Calculated properties

crystal; space group; system; expt.; theory; remark; result
In₅CuSr; I4mm; -; -; r2SCAN; -; mean atomic volume 25.5 Å³/atom
CuCaB; P6̄m2; -; -; RPA@r2SCAN; -; formation energy per atom 0.19 eV/atom
Bi₃Sc₅; P6₃/mcm; -; -; r2SCAN; -; total spin mag. moment incl. SO coupling 1.73 μB per formula unit
BaZn₂B₂O₆; P2₁2₁2₁; p-type transport; -; r2SCAN+SOC; The holes are so heavy that they may hop rather than move in bands, which the calculation assumes; "thermoelectric power at room temperature and a carrier density of 1e+18 cm⁻³ 826 μV/K; thermoelectric power at room temperature and a carrier density of 1e+19 cm⁻³ 627 μV/K; thermoelectric power at room temperature and a carrier density of 1e+20 cm⁻³ 429 μV/K; thermoelectric power at room temperature and a carrier density of 1e+21 cm⁻³ 230 μV/K"
MgCaBaAs₂; Cmc2₁; -; -; HSE06+SOC; -; "Seebeck coefficient S of the undoped material at 600 K -174 μV/K; Seebeck coefficient S of the undoped material at 900 K -162 μV/K"
olivine-type CaYGaO4; Pnma; -; -; HSE06; -; calculated E_gap 5.38 eV
chalcopyrite AlCuS₂; I4̄2d; r2SCAN-optimized structure; band gap = 3.5 eV (chalcopyrite, 298 K); r2SCAN with spin-orbit coupling; -; calculated E_gap 2.27 eV
Pt₃CoO₈; R3̄m; -; -; HSE06; -; maximum absolute site-projected moment within Co spheres 1.14 μ_B
Fe₂AsP₃; Pm; -; -; r2SCAN; -; "largest component of the Pockels tensor 1.65 pm/V; maximum electro-optic figure of merit n³r 143 pm/V; max. EO figure of merit n³r/εr (εr parallel to the field) 4.88 pm/V"
NiBiAgF₆; P3̄1c; -; -; r2SCAN+U; -; "ΔE_hull 99 meV per atom; crystal density 5.97 g/cc; heat of formation with spin-orbit effects included -2.043 eV/atom"
LaPtBi; F-43m; on the lattice of ScPtBi; -; WC; -; calculated E_gap 0.36 eV
Y6Ir4AgAu; I4/mmm; -; -; MACE-MPA-0 (machine-learned potential); -; bulk elastic modulus 101 GPa
Y₂La₉Ca; P4/mmm; -; -; r2SCAN; -; bulk elastic modulus 25 GPa
MgAg₂SiSe₃S; Cm; -; -; HSE06 with spin-orbit coupling where it matters, averaged at 300 K, over all directions; -; average hole effective mass (HSE06) 0.96 mₑ
Rh₃BSn; P4/mbm; -; -; BEEF-vdW; -; calculated E_gap 0.00 eV
Cu₄PbSrO₆; C2/m; -4.5% [100] uniaxial strain; -; GAM; -; mean atomic volume 14.4 Å³/atom